## HoErGeBr2 in P3m1
r2SCAN+rVV10 results
remark: 4f levels left out
calculated E_g^dir: 0.68 eV